Calculated properties

Formula & Space group & Method & Bulk modulus [GPa] \\
\hline
HfTi$_2$Ir$_2$PdZnIn$_2$ & Amm2, orthorhombic & PET-MAD-S 1.6 (machine-learned potential) & 137 \\
SrNiN & Pnma, orthorhombic & r2SCAN & 75 \\